DFT results

DFT (r2SCAN) gives Sn2Ni2La (101) (P4/nmm) (top layer La, then NiSn) a work function of 3.21 eV.
DFT (r2SCAN) gives GaZn2La8 (C2/m) an absorption of a small sphere in water (400 to 700 nm) of 15 μm²/μm³ and an absorption of a small sphere in water (700 to 1350 nm) of 3.6 μm²/μm³.
DFT (r2SCAN) predicts that YBa2PoO6 (R-3) has a states at Fermi level with spin-orbit coupling of 0.20 per eV per atom.
DFT (r2SCAN) predicts that LaZnSn2 (P4/nmm) has a field gradient Vzz (La) of 2.80 ×10²¹ V/m², a field gradient's asymmetry (La) of 0.00, a quadrupole coupling size (La) of 13.9 MHz, a highest NQR line (La) of 2.98 MHz, a field gradient Vzz (Zn) of -1.70 ×10²¹ V/m² and a field gradient's asymmetry (Zn) of 0.00.
DFT (r2SCAN) predicts that Cu4PdEr (F-43m) has a bulk modulus of 138 GPa.
SCAN+rVV10 predicts that BiCdLiF6 (P3) has a hole mass (harmonic mean over directions) of 1.645 m_e.
DFT (LDA) predicts that Ga2Ni3Ba (P6/mmm) has a formation energy of -0.34 eV/atom.
r²SCAN+rVV10 predicts that CsTbZnTeSe2 (Cmcm) has a hole mass (along a) of 0.20 m_e, a hole mass (along c) of 0.98 m_e and a hole mass (along b) of 4.2 m_e.